Simulation summary

compound, symmetry, method, result
Mo2WTa3, P4/mmm, GGA-PBEsol, unit-cell volume 98.30 Å³; number of formula units Z 1
Mo2ZrSe8, P-3m1, r2SCAN+D3(BJ), conventional cell volume 313.6 Å³; number of formula units Z 1
barytocalcite barium calcium carbonate, -, r²SCAN, unit-cell volume (20 atoms) 266.8 Å³
NiCu4Li3O8, C2/m, r²SCAN, unit cell volume 289.0 Å³; number of atoms in the cell 32